When a N-for-O substitution neighboring a Ta-for-Hf substitution (N(O)–Ta(Hf)) in baddeleyite-type hafnium dioxide is calculated with r2SCAN, the lowest obtained energy ΔE_min at 3.84 Å defect spacing and charge 0, measured from the closest-pair configuration is 0.39 eV, the lowest obtained energy ΔE_min at 4.02 Å defect spacing and charge 0, measured from the closest-pair configuration is 0.40 eV, the lowest obtained energy ΔE_min at 4.24 Å defect spacing and charge 0, measured from the closest-pair configuration is 0.40 eV, the lowest obtained energy ΔE_min at 4.36 Å defect spacing and charge 0, measured from the closest-pair configuration is 0.42 eV, the lowest obtained energy ΔE_min at 4.45 Å defect spacing and charge 0, measured from the closest-pair configuration is 0.39 eV and the lowest obtained energy ΔE_min at 4.49 Å defect spacing and charge 0, measured from the closest-pair configuration is 0.32 eV.
When a Si-for-Ga substitution neighboring a Zn-for-Ga substitution (Si(Ga)–Zn(Ga)) in CuAu-I ordered InGaAs2 (atomically ordered alloy) is calculated with r2SCAN, the lowest obtained energy ΔE_min at 5.87 Å defect spacing and charge 0, measured from the closest-pair configuration is 0.09 eV and the lowest obtained energy ΔE_min at 5.92 Å defect spacing and charge 0, measured from the closest-pair configuration is 0.11 eV.